DFT results

r2SCAN with spin–orbit coupling gives AlS (aluminum monosulfide) (#44) a r²SCAN bandgap including SOC of 1.73 eV.
r2SCAN+rVV10 gives Fd-3m Ge(110) on F-43m SiGe(110), fit 2 a work of separation of 2.24 J m-2, a shortest interfacial contact distance of 2.42 Å and an interface dipole potential step of -0.08 eV.